{"formula": "monoclinic Rb2Ca2Si3O9", "sg": "Pc", "xc": "r2SCAN+rVV10", "cell volume [Å³]": 510.7, "number of atoms in the cell": 32}
{"formula": "hexagonal NbPtGa", "sg": "P-6m2", "xc": "r2SCAN", "cell volume (Z = 1) [Å³]": 47.22, "volume per atom [Å³]": 15.74}
{"formula": "orthorhombic BaPbTi2O6", "sg": "Pmm2", "xc": "HSE06", "cell volume (Z = 1) [Å³]": 127.2}
{"formula": "rhombohedral SbAsN6", "sg": "R3", "xc": "PBEsol", "cell volume (hexagonal axes, 24 atoms) [Å³]": 280.6, "volume per atom [Å³]": 11.69}
{"formula": "tetragonal potassium hexabromostannate", "sg": "P4/mnc", "xc": "MACE-MPA-0 (machine-learned potential)", "cell volume [Å³]": 653.6, "number of formula units Z": 2}
{"formula": "Nb3Cu2Al", "sg": "P4/mmm", "xc": "r2SCAN", "cell volume [Å³]": 92.43, "number of atoms in the cell": 6}
{"formula": "tetragonal LaRh2Si2", "sg": "I4/mmm", "xc": "PBEsol", "cell volume (Z = 2) [Å³]": 171.3}
{"formula": "orthorhombic InP8N14", "sg": "Pmm2", "xc": "HSE06", "cell volume (Z = 2) [Å³]": 591.6, "volume per atom [Å³]": 12.86}
{"formula": "tetragonal YScInN3", "sg": "I4mm", "xc": "PBEsol", "cell volume (Z = 2) [Å³]": 153.3}
{"formula": "orthorhombic HfTiGe2O8", "sg": "Imm2", "xc": "SCAN", "cell volume (24 atoms) [Å³]": 250.2, "volume per atom [Å³]": 10.42}
{"formula": "cubic BaCu3Pd4O12", "sg": "Im-3", "xc": "r2SCAN+U", "cell volume (40 atoms) [Å³]": 429.6}
{"formula": "rutile-type PdF2", "sg": "P42/mnm", "xc": "PBEsol", "cell volume (6 atoms) [Å³]": 81.12}